First-principles data

crystal & symmetry & method & cell volume per atom [Å3/atom] \\
\hline
Ta2Nb2SiP7 & P1 & PBEsol & 16 \\